Calculated properties

orthorhombic Sr2Mg3O5 (space group Immm) by DFT (PBEsol) -> Debye temperature from elastic constants 545.2 K
trigonal ZnSnCl6 (space group P312) by DFT (PBEsol) -> Debye temperature from elastic constants 261.6 K
Sr4PbS5 (space group I4/mmm) by DFT (PBEsol) -> Debye temperature from elastic constants 300.4 K
orthorhombic Nb11V (space group Cmmm) by DFT (r2SCAN) -> Debye temperature from elastic constants 229.4 K
tetragonal LaCePt8 (space group P4/nmm), 2 + 2 superlattice by DFT (PBEsol) -> Debye temperature from elastic constants 164.3 K
cubic ordered Zr0.25Ti0.75NiGe (space group P-43m) by hybrid DFT (HSE06) -> Debye temperature from elastic constants 489.6 K
monoclinic Rb2TlInO4 (space group P2/m) by DFT (PBEsol) -> Debye temperature from elastic constants 308.7 K
orthorhombic ordered GaSb0.5P0.5 (space group Pmc21) by GAM -> Debye temperature from elastic constants 318.6 K
monoclinic Ba2CuAuO4 (space group C2/m) by CAM-B3LYP -> Debye temperature from elastic constants 262.1 K
SnSi7 (space group Amm2) by DFT (PBEsol) -> Debye temperature from elastic constants 494.1 K
InAl3N4 (space group Pm) by PET-OMAD-S (machine-learned potential) -> Debye temperature from elastic constants 666.4 K